Compound & Symmetry & System & Method & Remark & Result & expt. \\
\hline
AlLi2NaF6 & #146 & - & r2SCAN shifted to the HSE06 gap & - & refractive index in the long-wavelength limit 1.36; high-frequency dielectric constant ε∞ 1.84; n(589 nm) 1.36; long-wavelength birefringence 0.001; birefringence at 589 nm 0.001; Abbe number Vd 140 & - \\
HgTe0.381Se0.619 & #154 & substitutionally disordered alloy & HSE & - & calculated E_gap with SO coupling 1.16 eV; calculated lowest direct bandgap 1.33 eV; calculated Eg bowing factor 0.21 eV & - \\
OsIr2 & Immm & (051) surface & r²SCAN & - & surface energy 3.01 J/m² & - \\
cubic perovskite SnBaO3 & - & - & GW (G₀W₀@r2SCAN) & - & calculated VBM–CBM gap 2.97 eV & band gap = 3.1 eV (perovskite) \\
Lu2CoS2O14Te2 & #2 & - & r2SCAN+U & - & C11 137 GPa; C12 31.0 GPa; C13 39.7 GPa; C22 75.4 GPa; C23 24.8 GPa; C33 61.3 GPa & - \\
Ba2UO2(PO4)2 & P-1 & holes & r2SCAN+SOC & The holes are so heavy that they may hop rather than move in bands, which the calculation assumes & maximum PF/τ at 300 K 1.4 ×10¹⁰ W/(m K² s); maximum PF/τ at 600 K 1.1 ×10¹⁰ W/(m K² s) & - \\
CdBe3Se2Te2 & #5 & - & GGA-PBEsol & - & calculated density 5.252 g/cm3; mean NN distance 2.337 angstrom; cell parameter a 12.33 angstrom; cell length b 5.610 angstrom; lattice constant c 5.626 angstrom; β angle of the conventional unit cell 116.1 ° & - \\
La4O4SeS2 & #38 & evaluated at temperature T = 600 K & r²SCAN & - & median phonon group velocity (heat-carrying modes, κ_max direction) 1.8 km s⁻¹; median lifetime of the phonons responsible for heat conduction along the easiest heat-flow direction 4.9 ps & - \\